* SnSi₃C₄ in P4̄3m: r2SCAN conventional cell volume 92.69 Å³, number of formula units Z 1
* Ac₂TeSe in Fd3̄m: r²SCAN+rVV10 conventional cell volume 2182 Å³, number of formula units Z 16